{"formula": "Pu1 S4 Tl2 U1", "sg": "P2/m", "xc": "r2SCAN+rVV10", "volume of the unit cell [Å³]": 215.4, "number of formula units Z": 1}
{"formula": "Ba1 Cs4 Mn1 Te4", "sg": "I-4", "xc": "GGA-PBE", "cell volume (20 atoms) [Å³]": 989.4}
{"formula": "VTa2NbC4", "sg": "R-3m", "xc": "PET-MAD-S 1.6 (machine-learned potential)", "unit cell volume (hexagonal axes) [Å³]": 254.9, "number of formula units Z": 3}
{"formula": "KNO3", "sg": "R3m", "xc": "GGA-PBE", "volume of the conventional unit cell (hexagonal axes, 15 atoms) [Å³]": 248.9}